Simulation summary

orthorhombic AuNa2Sb (Cmcm, no. 63), temperature: 300 by Boltzmann equation in r2SCAN+rVV10 → mean lattice thermal conductivity at 300 K by the Boltzmann equation in r2SCAN 0.93 W/(m K), lattice thermal conductivity in its worst direction at 300 K by the Boltzmann equation in r2SCAN 0.75 W/(m K), ratio of the best direction's lattice thermal conductivity to the worst's at 300 K by the Boltzmann equation in r2SCAN 1.54, mean width of the phonons, as a share of their frequency, at 300 K by the Boltzmann equation in r2SCAN 5.82 %, share of the lattice thermal conductivity that is tunnelling between modes at 300 K by the Boltzmann equation in r2SCAN 13.00 %
rhombohedral Hf3Te8V (R-3m, no. 166) by PBEsol+DMFT → largest lasting moment of a d shell in the paramagnet 1.961 μB, largest instantaneous moment of a d shell 2.515 μB, mass enhancement of the quasiparticles 2.710
LiSn2BrCl4 (C2/m) by r2SCAN+SOC → valence spin splitting 0.00 meV, valence spin splitting coefficient α 0.00 eV Å, conduction spin splitting 0.00 meV, conduction spin splitting coefficient α 0.00 eV Å
monoclinic C16F8I2 (P2_1/c, no. 14), at 2 GPa by PBEsol+D3 (remark: doubtful) → hole mass (harmonic mean over directions) 2.719 m_e